With r2SCAN, we obtain for the (001) surface of T-YTaO4 [I41/a] (ending in 2 O over YTa) a surface energy of 1.05 J/m2.
Calculations on PuUKCl6 [#163] with r²SCAN+U yield a field gradient Vzz (K) of 0.27 ×10²¹ V/m², a field gradient's asymmetry (K) of 0.00, a quadrupole coupling size (K) of 0.395 MHz, a highest NQR line (K) of 0.197 MHz, a field gradient Vzz (Cl) of -3.23 ×10²¹ V/m² and a field gradient's asymmetry (Cl) of 0.31.
Calculations on S_N in lithium azide [#12] (atomic position 4i: 0.38, 0, 0.26) with r²SCAN with HSE06 band edges (remark: further charges may be stable) yield a unpaired electrons (charge +1) of 0.00, a unpaired electrons (charge 0) of 1 and a unpaired electrons (charge -1) of 0.00.
With r²SCAN+rVV10, we obtain for Ge16P6Se67Si11 glass (remark: a learned potential made the glass; this method failed its lab check; its conductivities tend to be low) a Allen-Feldman thermal conductivity (600 K) of 0.132 W/(m K).
Calculations on Cu4NiGe [#11] with r2SCAN yield a net magnetic moment of 0.00 μB/atom.
Calculations on GaOF [#70] with r2SCAN yield a volume of 9.8 Å³/atom.
Calculations on Ag2Mg9Ca3 [#71] with r2SCAN yield a nearest neighbours (Mg–Ag) of 2.85 Å, a nearest neighbours (Mg–Mg) of 2.97 Å, a nearest neighbours (Ca–Ag) of 3.14 Å and a nearest neighbours (Ca–Mg) of 3.36 Å.
With r2SCAN, we obtain for Fe9Al2Zn [P-3m1] a net magnetic moment of 1.85 μB/atom.
With r²SCAN+rVV10, we obtain for C8H16O5Sn [#15] a mean Bader charge (Sn) of 2.08 e, a mean Bader charge (H) of 0.09 e, a mean Bader charge (C) of 0.36 e and a mean Bader charge (O) of -1.26 e.
With r²SCAN+rVV10 with HSE06 band edges, we obtain for the Mg3NF3(100)/As2Se3(010) heterojunction a valence offset (film less substrate) of -0.756 eV and a conduction offset (film less substrate) of 2.76 eV.
Calculations on an InCu2Lu2(100) slab [#127] (thickness t = 3.6 Å) with PET-OMat-S (machine-learned potential) yield a surface energy of 1.17 J/m2.
Calculations on Y4C2O [#74] with r2SCAN yield an energy above hull of 40 meV/atom, a cohesive energy of 6.19 eV/atom and a density of 5.12 g/cm³.
Calculations on K2TlCuCl4 [Cmcm] with r²SCAN+rVV10 yield a mean Bader basin volume (K) of 20.1 Å³, a mean Bader basin volume (Tl) of 33.1 Å³, a mean Bader basin volume (Cu) of 15.2 Å³ and a mean Bader basin volume (Cl) of 33.2 Å³.
Calculations on PuPaO4 [#166] with r²SCAN+U yield an electrons per atom (filled shells, Pa 6d) of 1.5, a band centre from the valence band top (filled shells, Pa 6d) of -5.70 eV, an electrons per atom (filled shells, Pa 5f) of 1.5, a band centre from the valence band top (filled shells, Pa 5f) of -4.05 eV, an electrons per atom (filled shells, Pu 6d) of 1.1 and a band centre from the valence band top (filled shells, Pu 6d) of -5.05 eV.
Calculations on MoH3F3 [#160] with HSE06+D3 yield a lattice constant a of 6.446 Å, a lattice constant c of 4.835 Å, a density of 4.465 g/cm³, a mean distance to the nearest neighbour of 1.767 Å, a shortest distance from F to its first shell of neighbours of 2.075 Å and a longest distance from F to its first shell of neighbours of 2.302 Å.
With HSE06, we obtain for Zr4HfC5 [#139] a density of states within about 0.2 eV of the Fermi level of 0.094 states/eV per atom.
Calculations on H_i in Cd7MgTe8 [#216] (at the defect's most favorable μ limit) with r²SCAN+rVV10 with HSE06 band edges yield a formation energy with Fermi level at valence band top (charge +1) of 1.11 eV, a formation energy with Fermi level at valence band top (charge 0) of 2.64 eV and a formation energy with Fermi level at valence band top (charge -1) of 3.24 eV.
With r2SCAN, we obtain for VIrCo [P63/mmc] (+1.5% biaxial strain in the (0001) plane) a lowest optical phonon at the zone centre (negative if imaginary) of 106.1 cm⁻¹.
Calculations on Ge13Se52Te35 glass with r²SCAN+rVV10 (remark: a learned potential made the glass) yield a density of 4.796 g/cm³, a Young's modulus of 14.759 GPa, a mean coordination of 2.327, a mean bond length of 2.516 Å and a formation energy of -0.018 eV/atom.
Calculations on an OsMg2BaH8(102) slab [#131] (top layer half a layer of H, then Ba, from the bulk band edges) with r2SCAN yield a surface electron affinity of 2.05 eV.
Calculations on Hf3ZrO8 [P1] with r2SCAN yield a density of 9.33 g/cm³, an energy above competing phases of 20 meV/atom and a cohesive energy of 7.73 eV/atom.
Calculations on SnMnSr2Se5 [#36] with r2SCAN yield a mean field temperature of 134 K and a Curie Weiss temperature of -152 K.
Calculations on YNi2Si3 [I4/mmm] with r2SCAN yield a shear modulus of 81.4 GPa, a Young's modulus of 205 GPa, a Poisson ratio of 0.26, a density of 5.36 g/cm³, a hydrostatic bulk modulus of 139 GPa and a universal anisotropy index of 0.37.
With r²SCAN+rVV10, we obtain for NbTeSeI2 [#12] a formation energy of -0.58 eV/atom.
Calculations on MgZrO3 [R3c] with r2SCAN yield an electron Frohlich coupling of 3.95, an electron polaron binding of 349 meV and a mean longitudinal polar phonon of 83 meV.
With r2SCAN, we obtain for Mo3V3Ta2 [#71] a width of hyperbolic range of 0.00 eV and a mean interband ε2 from 800 to 2500 nm of 39.
Calculations on KCdC2O6 [#15] with HSE06 yield a sizes of the largest moments within atomic spheres (O) of 0.12 μB.
With r²SCAN+rVV10, we obtain for a La6SiSe3S2(001) slab [#12] (top layer La, then Se, La and Si) a work function of 2.74 eV.
With r²SCAN+rVV10, we obtain for C14H8S2 [#14] a bulk over shear modulus of 2.37, a longitudinal sound speed of 3.53 km/s, a transverse sound speed of 1.83 km/s, a mean sound speed of 2.05 km/s, a Debye temperature of 277 K and a minimum lattice thermal conductivity of 0.82 W/(m K).
Calculations on gamma-BIBO [#14] (calculated at 600 K) with r2SCAN yield a lattice thermal conductivity within one 100 nm grain (a) of 2.8 W/(m K), a lattice thermal conductivity within one 100 nm grain (b) of 2.6 W/(m K) and a lattice thermal conductivity within one 100 nm grain (c) of 2.2 W/(m K).
With PBEsol, we obtain for neutral Vac_W (site 2 of 2) in WNb2TiC2 [#6] (periodic cell with 24 atoms) a density of states within about 0.4 eV of the Fermi level of 0.651 states/eV per atom.
With LDA, we obtain for NbHfS2Te2 [#156] a formation energy of -1.01 eV/atom.